Within RPBE, face-centered cubic zinc metal (remark: doubtful: the pseudopotential, basis or grid may have caused an error) is found to have a unit cell volume of 60.82 Å³ and a number of atoms in the cell of 4.
SnSb₂O₆ [C2/c] was studied in DFT (PBEsol), where its unit cell volume equals 458.4 Å³, its number of atoms in the cell equals 36 and its volume per atom equals 12.73 Å³.
PbTlAsF₆ [P3] was studied in r2SCAN+rVV10, where its unit cell volume (9 atoms) equals 144.1 Å³ and its volume per atom equals 16.01 Å³.
Within HSE06 hybrid DFT, Li3NbSe2Te2 [Cmm2] is found to have a unit cell volume (16 atoms) of 538.5 Å³.
Si₃Ge₂Sn [P3m1] was studied in PET-MAD-S 1.6 (machine-learned potential), where its unit cell volume equals 139.8 Å³ and its number of atoms in the cell equals 6.
Ti₃HfS₃Se₅ [P3m1] was studied in HSE06+D3(BJ), where its unit cell volume equals 242.9 Å³ and its number of formula units Z equals 1.
Within r2SCAN+SOC, CdZnZrLu [I4/mmm] is found to have a unit cell volume (16 atoms) of 338.4 Å³ and a volume per atom of 21.15 Å³.
Within HSE06 hybrid DFT, PbSr₃S₄ [Pm3̄m] is found to have a unit cell volume of 216.8 Å³ and a number of atoms in the cell of 8.
MnHgSeTe [P3m1] was studied in DFT (PBEsol) (remark: not the ground state), where its unit cell volume equals 351.2 Å³ and its number of formula units Z equals 3.
Within SevenNet-0 (machine-learned potential), Pb₂Y₂O₇ [Fd3̄m] is found to have a unit cell volume (Z = 8) of 1263 Å³.
UAuSn [P63mc] was studied in r2SCAN meta-GGA, where its unit cell volume equals 147.7 Å³ and its number of atoms in the cell equals 6.
hexagonal germanium oxide was studied in rigid-ion Morse (force field), where its unit cell volume (9 atoms) equals 149.6 Å³ and its volume per atom equals 16.62 Å³.
Al₅GaAs₆ [P3m1] was studied in SevenNet-0 (machine-learned potential), where its unit cell volume (12 atoms) equals 282.5 Å³ and its volume per atom equals 23.54 Å³.
Within r2SCAN+rVV10, CuCs₂HCl₆ [C2/m] is found to have a unit cell volume (Z = 2) of 537.0 Å³.
SrIrSn [C2/m] was studied in r2SCAN meta-GGA, where its unit cell volume (Z = 4) equals 317.0 Å³.
Within LAK, V₃BiPb₃O₁₂ [Cc] is found to have a unit cell volume of 1299 Å³ and a number of formula units Z of 4.